According to r²SCAN, CoFe2Si in P4mm has an EFG Vzz (Co) of -4.25 ×10²¹ V/m², an asymmetry parameter η of the Co EFG tensor of 0.00, a magnitude of the Co quadrupole coupling constant of 43.2 MHz, a highest nuclear quadrupole resonance frequency of cobalt of 9.26 MHz, an EFG Vzz (Si) of -1.09 ×10²¹ V/m² and an asymmetry parameter η of the Si EFG tensor of 0.00. According to r²SCAN+rVV10, TaSe2 in R-3m has an EFG Vzz (Ta) of -17.8 ×10²¹ V/m², an asymmetry parameter η of the Ta EFG tensor of 0.00, a magnitude of the Ta quadrupole coupling constant of 1365 MHz and a highest nuclear quadrupole resonance frequency of tantalum of 292 MHz. According to r²SCAN+U+rVV10, Cl6Mn2Sn in P-31m has an EFG Vzz (Cl) of -8.41 ×10²¹ V/m², an asymmetry parameter η of the Cl EFG tensor of 0.61, a magnitude of the Cl quadrupole coupling constant of 16.6 MHz and a highest nuclear quadrupole resonance frequency of chlorine of 8.80 MHz. According to r²SCAN, Cl2F2Na2Zn in C2/m has an EFG Vzz (Na) of 0.72 ×10²¹ V/m², an asymmetry parameter η of the Na EFG tensor of 0.22, a magnitude of the Na quadrupole coupling constant of 1.82 MHz, a highest nuclear quadrupole resonance frequency of sodium of 0.919 MHz, an EFG Vzz (Zn) of -8.22 ×10²¹ V/m² and an asymmetry parameter η of the Zn EFG tensor of 0.04. According to r²SCAN, GaPt5Y2 in I4mm has an EFG Vzz (Y) of 5.37 ×10²¹ V/m², an asymmetry parameter η of the Y EFG tensor of 0.12, an EFG Vzz (Ga) of 4.12 ×10²¹ V/m², an asymmetry parameter η of the Ga EFG tensor of 0.00, a magnitude of the Ga quadrupole coupling constant of 17.0 MHz and a highest nuclear quadrupole resonance frequency of gallium of 8.52 MHz. At the r²SCAN level, La3O7Sb in Cmcm shows an EFG Vzz (Sb) of 13.3 ×10²¹ V/m², an asymmetry parameter η of the Sb EFG tensor of 0.29, a magnitude of the Sb quadrupole coupling constant of 175 MHz and a highest nuclear quadrupole resonance frequency of antimony of 51.5 MHz. At the r²SCAN level, HNa2P in Cmcm shows an EFG Vzz (Na) of -0.31 ×10²¹ V/m², an asymmetry parameter η of the Na EFG tensor of 0.53, a magnitude of the Na quadrupole coupling constant of 0.774 MHz, a highest nuclear quadrupole resonance frequency of sodium of 0.405 MHz, an EFG Vzz (P) of 10.5 ×10²¹ V/m² and an asymmetry parameter η of the P EFG tensor of 0.00. At the r²SCAN level, Ni2PdRh in I4/mmm shows an EFG Vzz (Ni) of -1.84 ×10²¹ V/m², an asymmetry parameter η of the Ni EFG tensor of 0.00, a magnitude of the Ni quadrupole coupling constant of 7.19 MHz, a highest nuclear quadrupole resonance frequency of nickel of 3.59 MHz, an EFG Vzz (Rh) of 0.52 ×10²¹ V/m² and an asymmetry parameter η of the Rh EFG tensor of 0.00. According to r²SCAN, Ca2InRh3 in R-3m has an EFG Vzz (Ca) of -0.22 ×10²¹ V/m², an asymmetry parameter η of the Ca EFG tensor of 0.00, a magnitude of the Ca quadrupole coupling constant of 0.214 MHz, a highest nuclear quadrupole resonance frequency of calcium of 0.046 MHz, an EFG Vzz (Rh) of -6.81 ×10²¹ V/m² and an asymmetry parameter η of the Rh EFG tensor of 0.03. At the r²SCAN level, Bi2MgPt2Ti in I-42d shows an EFG Vzz (Mg) of 0.12 ×10²¹ V/m², an asymmetry parameter η of the Mg EFG tensor of 0.00, a magnitude of the Mg quadrupole coupling constant of 0.599 MHz, a highest nuclear quadrupole resonance frequency of magnesium of 0.180 MHz, an EFG Vzz (Ti) of -0.63 ×10²¹ V/m² and an asymmetry parameter η of the Ti EFG tensor of 0.00. At the r²SCAN+U level, FeNi2O24P6V3 in P1 shows an EFG Vzz (Fe) of 1.28 ×10²¹ V/m² and an asymmetry parameter η of the Fe EFG tensor of 0.23. At the r²SCAN+rVV10 level, Bi2La6Pt in P-62m shows an EFG Vzz (Bi) of 2.44 ×10²¹ V/m², a magnitude of the Bi quadrupole coupling constant of 24.9 MHz and a highest nuclear quadrupole resonance frequency of bismuth of 4.13 MHz.